First-principles data

Calculations on amorphous Si90Ca10 oxynitride with 17% N with r2SCAN+rVV10 (remark: a learned potential made the glass) yield a dens. of 2.528 g/cc, a Young's modulus (Y) of 95.4 GPa, an average cation coordination number of 4.22, a bond length (mean) of 1.765 angstrom and a ΔE_form of -2.64 eV per atom. Calculations on triclinic Br3Cl3GeKSc (P1, #1) with r²SCAN yield a crystallographic density Dx of 2.925 g/cc, a mean nearest-neighbour (NN) spacing of 2.631 angstrom, a lattice parameter a of 6.894 angstrom, a cell length b of 6.896 angstrom and a ⟨dNN⟩ (K site, 6-fold coordination) of 3.226 angstrom. Calculations on monoclinic STe8 (C2, #5) with r²SCAN yield a crystallographic density Dx of 5.44 g/cc, a decomposition energy (negative if stable) of 21 meV per atom and a crystal binding energy relative to isolated atoms of 2.32 eV per atom. Calculations on tetragonal GaLiMg2Te4 (I-4, #82) with r2SCAN+rVV10 yield a crystallographic density Dx of 4.21 g/cc, a decomposition energy (negative if stable) of 15 meV per atom and a crystal binding energy relative to isolated atoms of 3.15 eV per atom. With r²SCAN, we obtain for MoAl2 (P6222) (no spin) a crystallographic density Dx of 5.46 g/cc, a crystal binding energy relative to isolated atoms of 4.44 eV per atom and a N(EF) of 0.637 per eV per atom. With r²SCAN, we obtain for orthorhombic O5Sc2Ti (Pnma, #62) a crystallographic density Dx of 4.06 g/cc and a crystal binding energy relative to isolated atoms of 7.00 eV per atom. With r²SCAN, we obtain for hexagonal CrLu3Pr3SbTe (P-62m, #189) a crystallographic density Dx of 7.93 g/cc, a decomposition energy (negative if stable) of 28 meV per atom and a N(EF) of 0.30 per eV per atom. With r2SCAN+rVV10, we obtain for Tl2NbSe2 (R3m) a crystallographic density Dx of 9.03 g/cc, a crystal binding energy relative to isolated atoms of 4.02 eV per atom and a N(EF) of 0.443 per eV per atom. Calculations on orthorhombic NiO4V (Cmcm, #63) with r2SCAN+U yield a crystallographic density Dx of 4.30 g/cc. With optB86b-vdW, we obtain for monoclinic GeSe3Si (C2/m, #12) a crystallographic density Dx of 4.51 g/cc and a decomposition energy (negative if stable) of 49 meV per atom. With r²SCAN, we obtain for tetragonal CaS2Sr (P4/mmm, #123) a crystallographic density Dx of 3.13 g/cc, a decomposition energy (negative if stable) of 32 meV per atom and a crystal binding energy relative to isolated atoms of 4.88 eV per atom. Calculations on cubic Cs2F6Si (Fm-3m, #225) with r²SCAN yield a crystallographic density Dx of 3.86 g/cc, a decomposition energy (negative if stable) of -87 meV per atom and a crystal binding energy relative to isolated atoms of 4.69 eV per atom.